compound  space group  system  method  cleavage energy E_cl [J/m²]
cadmium iodide  #166  2D slab, 4 layers  r2SCAN+D3(BJ)  0.2
Sc2CF2  #166  2D slab, 1 layer  HSE06+D3  0.3
titanium disulfide  #12  2D slab, 1 layer  r2SCAN+D3(BJ)  0.4
Zr2Sn3S7Se3  #8  2D slab, 2 layers  DFT-LDA  0.2